Simulation summary

r2SCAN run on tetragonal Mn2FeAl3 [P4/mmm, No. 123] (remark: doubtful: it relaxed to a cell whose proportions differ from the given one's by over 8%) finished: polycrystalline shear wave velocity = 3.506 km s⁻¹, θD^el = 488.0 K
PBEsol run on rhombohedral Ca2Co3Zn [R-3m, No. 166] finished: polycrystalline shear wave velocity = 2.563 km s⁻¹, θD^el = 342.3 K
HSE06 run on triclinic AlPS2Se2 [P1, No. 1] finished: polycrystalline shear wave velocity = 2.240 km s⁻¹, θD^el = 251.7 K
PET-OMAD-S (machine-learned potential) run on monoclinic Li2Al2Te3Se [C2, No. 5] finished: polycrystalline shear wave velocity = 1.824 km s⁻¹, θD^el = 200.9 K
r2SCAN run on tetragonal Mn2CoPt2Ni [P4mm, No. 99] (remark: not the ground state) finished: polycrystalline shear wave velocity = 2.450 km s⁻¹, θD^el = 342.0 K
SevenNet-0 (machine-learned potential) run on CaAl2Ga2O7 [P-1] finished: polycrystalline shear wave velocity = 3.312 km s⁻¹, θD^el = 465.8 K
r2SCAN run on TaAu4 [C2/m] finished: polycrystalline shear wave velocity = 1.153 km s⁻¹, θD^el = 150.9 K
MACE-MPA-0 (machine-learned potential) run on rhombohedral YBi3C6N12 [R3, No. 146] finished: polycrystalline shear wave velocity = 2.038 km s⁻¹, θD^el = 265.7 K
EAM (force field) run on monoclinic Ti2PdPt [C2/m, No. 12] finished: polycrystalline shear wave velocity = 1.862 km s⁻¹, θD^el = 246.8 K
PBEsol run on monoclinic IrPTe [P21/c, No. 14] finished: polycrystalline shear wave velocity = 3.013 km s⁻¹, θD^el = 373.6 K
PBEsol run on tetragonal RuNiCu [P4mm, No. 99] finished: polycrystalline shear wave velocity = 2.894 km s⁻¹, θD^el = 424.6 K
PBEsol run on orthorhombic Al4NP2As [Pmm2, No. 25] finished: polycrystalline shear wave velocity = 4.037 km s⁻¹, θD^el = 513.1 K
r2SCAN run on CrPtF6 [P-1] finished: polycrystalline shear wave velocity = 2.196 km s⁻¹, θD^el = 315.0 K
PET-OMAD-S (machine-learned potential) run on cubic Ru3PdAl4 [Im-3m, No. 229] finished: polycrystalline shear wave velocity = 3.615 km s⁻¹, θD^el = 506.2 K
PET-OMat-S (machine-learned potential) run on monoclinic Pt4Mg5Ga [C2/m, No. 12] finished: polycrystalline shear wave velocity = 2.002 km s⁻¹, θD^el = 253.0 K
PBEsol run on monoclinic KAuCdSe2 [P2/c, No. 13] finished: polycrystalline shear wave velocity = 1.088 km s⁻¹, θD^el = 120.2 K